Calculated properties

| Formula | Symmetry | Functional | Calculated least direct gap by G0W0 with spin-orbit coupling [eV] | Calculated excess of the least direct gap over the band gap by G0W0 with spin-orbit coupling [eV] |
|---|---|---|---|---|
| CaPbCdF6 | P4/nmm, no. 129 | G₀W₀@r2SCAN (with r2SCAN's spin-orbit coupling added) | 6.05 | 0.33 |